{"compound": "cubic Gd4Pd9Sn3", "space_group": "No. 221", "method": "r2SCAN meta-GGA", "unit-cell volume (Z = 1) [Å³]": 307.8}
{"compound": "rhombohedral GaInSSe", "space_group": "No. 160", "method": "PBE+D3", "unit-cell volume (hexagonal axes, 12 atoms) [Å³]": 310.6}
{"compound": "Ca2GeO4", "space_group": "Fddd", "method": "DFT (PBEsol)", "unit-cell volume [Å³]": 772.9, "number of atoms in the cell": 56, "volume per atom [Å³]": 13.80}
{"compound": "rock salt BaTe", "space_group": "No. 225", "method": "SevenNet-l3i5 (machine-learned potential)", "unit-cell volume (8 atoms) [Å³]": 351.3}
{"compound": "trigonal GaO6SbTe", "space_group": "No. 149", "method": "DFT (PBEsol)", "unit-cell volume (Z = 1) [Å³]": 134.2}
{"compound": "orthorhombic Nb2Ta2W", "space_group": "No. 42", "method": "PET-OMat-S (machine-learned potential)", "unit-cell volume (20 atoms) [Å³]": 356.0, "volume per atom [Å³]": 17.80}
{"compound": "hexagonal HgSbTe2", "space_group": "No. 187", "method": "DFT-LDA", "unit-cell volume [Å³]": 139.6, "number of atoms in the cell": 4, "volume per atom [Å³]": 34.89}
{"compound": "orthorhombic Al4MgO8Zn", "space_group": "No. 38", "method": "DFT (PBEsol)", "unit-cell volume [Å³]": 241.7, "number of formula units Z": 2}
{"compound": "trigonal AlBP2", "space_group": "No. 156", "method": "RPBE", "unit-cell volume [Å³]": 65.73, "number of atoms in the cell": 4}
{"compound": "monoclinic Ge4HgI16Zn3", "space_group": "No. 6", "method": "r2SCAN meta-GGA", "unit-cell volume (24 atoms) [Å³]": 978.0}
{"compound": "trigonal As3B4Bi3In2", "space_group": "No. 156", "method": "mBEEF", "unit-cell volume [Å³]": 262.0, "number of atoms in the cell": 12, "volume per atom [Å³]": 21.84}
{"compound": "triclinic H5O10P3", "space_group": "No. 2", "method": "rev-vdW-DF2", "unit-cell volume [Å³]": 164.9, "number of atoms in the cell": 18, "volume per atom [Å³]": 9.162}
{"compound": "monoclinic C26H16Te2", "space_group": "No. 14", "method": "HSE06+D3", "unit-cell volume (Z = 2) [Å³]": 987.5}
{"compound": "Ti3Mo3IrAl", "space_group": "R3", "method": "DFT-LDA", "unit-cell volume (hexagonal axes, 24 atoms) [Å³]": 355.7, "volume per atom [Å³]": 14.82}
{"compound": "B19 PdTi", "space_group": "No. 51", "method": "r2SCAN meta-GGA", "unit-cell volume (4 atoms) [Å³]": 61.92, "volume per atom [Å³]": 15.48}
{"compound": "monoclinic Cd3HgS2Se2", "space_group": "No. 8", "method": "PET-OMat-S (machine-learned potential)", "unit-cell volume (16 atoms) [Å³]": 451.4, "volume per atom [Å³]": 28.21}
{"compound": "rhombohedral GeO10SnZr3", "space_group": "No. 160", "method": "MACE-MPA-0 (machine-learned potential)", "unit-cell volume (hexagonal axes, Z = 3) [Å³]": 495.3}
{"compound": "RbTiSSe", "space_group": "Pmm2", "method": "DFT (PBE)", "unit-cell volume (Z = 1) [Å³]": 129.3}
{"compound": "HgSn3", "space_group": "P63/mmc", "method": "PET-OMAD-S (machine-learned potential)", "unit-cell volume [Å³]": 204.3, "number of atoms in the cell": 8}
{"compound": "orthorhombic PtRuS4", "space_group": "No. 65", "method": "DFT (PBEsol)", "unit-cell volume [Å³]": 210.5, "number of atoms in the cell": 12, "volume per atom [Å³]": 17.54}
{"compound": "InGa2Al2As5", "space_group": "Cm", "method": "PET-OMAD-S (machine-learned potential)", "unit-cell volume (20 atoms) [Å³]": 476.0}
{"compound": "orthorhombic Hg2KTe6TlY2", "space_group": "No. 59", "method": "r2SCAN meta-GGA", "unit-cell volume [Å³]": 819.8, "number of atoms in the cell": 24}
{"compound": "monoclinic Cl8KLiPu2", "space_group": "No. 10", "method": "r²SCAN+rVV10", "unit-cell volume [Å³]": 343.4, "number of atoms in the cell": 12}
{"compound": "trigonal BiIn5Ni2Pd2", "space_group": "No. 156", "method": "SevenNet-l3i5 (machine-learned potential)", "unit-cell volume [Å³]": 204.4, "number of atoms in the cell": 10, "volume per atom [Å³]": 20.44}
{"compound": "HgCdP4", "space_group": "Pc", "method": "r²SCAN+rVV10", "unit-cell volume [Å³]": 274.8, "number of formula units Z": 2, "volume per atom [Å³]": 22.90}
{"compound": "cubic Ba2O6TaZr", "space_group": "No. 225", "method": "r²SCAN+rVV10", "unit-cell volume (Z = 4) [Å³]": 567.9}
{"compound": "cubic CsF3Ti", "space_group": "No. 221", "method": "DFT (PBEsol)", "unit-cell volume [Å³]": 77.59, "number of formula units Z": 1}
{"compound": "triclinic HO3PSn", "space_group": "No. 2", "method": "r2SCAN meta-GGA", "unit-cell volume (Z = 4) [Å³]": 443.5}
{"compound": "monoclinic Ba3Bi", "space_group": "No. 11", "method": "r²SCAN+rVV10", "unit-cell volume [Å³]": 421.4, "number of atoms in the cell": 8, "volume per atom [Å³]": 52.68}
{"compound": "TiSnPtS6", "space_group": "R3", "method": "r²SCAN+D3(BJ)", "unit-cell volume (hexagonal axes) [Å³]": 561.1, "number of atoms in the cell": 27, "volume per atom [Å³]": 20.78}
{"compound": "tetragonal Co2HoSi2", "space_group": "No. 139", "method": "r2SCAN meta-GGA", "unit-cell volume [Å³]": 142.5, "number of formula units Z": 2}
{"compound": "tetragonal AlGa4Ni6Si", "space_group": "No. 139", "method": "r2SCAN meta-GGA", "unit-cell volume [Å³]": 280.1, "number of formula units Z": 2}